DFT results

compound	space group	functional	remark	result
LiAgIn2Se4	C2	DFT (PBEsol)	-	unit cell volume 424.6 Å³; number of formula units Z 2; volume per atom 26.54 Å³
WTeO6	R-3	PET-OMAD-S (machine-learned potential)	-	unit cell volume (hexagonal axes, 24 atoms) 298.1 Å³; volume per atom 12.42 Å³
TaSe2	R-3m	HSE06+D3(BJ)	-	unit cell volume (hexagonal axes, Z = 3) 186.4 Å³
Ti2NbGe2	P4/mbm	BEEF-vdW	-	unit cell volume 163.5 Å³; number of formula units Z 2
NaFeSn	P6_3/mmc	SevenNet-0 (machine-learned potential)	not the ground state	unit cell volume (6 atoms) 121.0 Å³
YSc4Se6	Cmcm	DFT (r2SCAN)	-	unit cell volume 970.6 Å³; number of formula units Z 4; volume per atom 22.06 Å³
Rb2Ag2PuTe4	C2/m	r2SCAN+rVV10	-	unit cell volume 594.4 Å³; number of atoms in the cell 18
Th2Hg	I4/mcm	DFT (PBE)	-	unit cell volume 357.5 Å³; number of formula units Z 4
Rb2WClI2Br3	Fmm2	DFT (PBEsol)	-	unit cell volume 1190 Å³; number of atoms in the cell 36; volume per atom 33.07 Å³
CuFe3O6	C2/m	r2SCAN+U	-	unit cell volume (20 atoms) 214.8 Å³; volume per atom 10.74 Å³
Cu2CdGeSeS3	Cm	hybrid DFT (HSE06)	-	unit cell volume (Z = 2) 334.1 Å³
Y3TlZnP4	P-43m	SevenNet-0 (machine-learned potential)	-	unit cell volume 272.0 Å³; number of atoms in the cell 9
RhCu5Al2	R-3m	DFT (PBEsol)	-	unit cell volume (hexagonal axes) 297.4 Å³; number of formula units Z 3
rock-salt ZrN	Fm-3m	AM05	-	unit cell volume (8 atoms) 94.98 Å³
fluorite CaF2	-	PET-MAD-S 1.6+D3(BJ) (machine-learned potential)	-	unit cell volume (12 atoms) 160.3 Å³; volume per atom 13.36 Å³
wakefieldite (CeVO4)	-	DFT (PBE)	-	unit cell volume (24 atoms) 351.8 Å³
Rb4Si2GeCS2	Cm	DFT (PBE)	-	unit cell volume 580.9 Å³; number of atoms in the cell 20
orthorhombic OsB2	Pmmn	DFT (PBE)	-	unit cell volume 55.44 Å³; number of atoms in the cell 6
Cd2HgS3	Imm2	DFT (PBEsol)	-	unit cell volume 300.5 Å³; number of formula units Z 2
TlSe-type TlInS2	I4/mcm	r2SCAN+rVV10	-	unit cell volume 404.7 Å³; number of atoms in the cell 16
Mo4Al2CN	P-3m1	SevenNet-l3i5 (machine-learned potential)	-	unit cell volume (8 atoms) 106.1 Å³; volume per atom 13.27 Å³
PbNb2O6	Pmma	GAM	-	unit cell volume 265.1 Å³; number of formula units Z 2
LiGa4I5	I4	r2SCAN+rVV10	-	unit cell volume 661.0 Å³; number of atoms in the cell 20
ZnRh2In	Fm-3m	SG4	-	unit cell volume (16 atoms) 235.6 Å³
MgLaAgAu	R3m	r2SCAN+SOC	-	unit cell volume (hexagonal axes, Z = 3) 282.9 Å³
Zr3Ge3N8	R3	DFT (PBEsol)	-	unit cell volume (hexagonal axes) 524.3 Å³; number of formula units Z 3
CaHg2O3	C2/c	DFT (r2SCAN)	-	unit cell volume 388.3 Å³; number of atoms in the cell 24
Mg2In2O3Te2	P-3m1	r2SCAN+D3(BJ)	-	unit cell volume 163.5 Å³; number of formula units Z 1
AlGeSb	P-3m1	PET-MAD-S 1.6 (machine-learned potential)	-	unit cell volume (6 atoms) 167.4 Å³
Ba3AgCrN3	P6_3/m	DFT (r2SCAN)	-	unit cell volume (16 atoms) 376.6 Å³
TaNbC	P-3m1	MACE-MPA-0 (machine-learned potential)	-	unit cell volume (Z = 2) 83.44 Å³
KLi2Be3P3	P2_1/m	r2SCAN+rVV10	-	unit cell volume 311.6 Å³; number of formula units Z 2